DFT results

BeAuVO4 (I-4), on the lattice of BeAgVO4 | PBEsol | computed direct gap Eg,dir 0.943 eV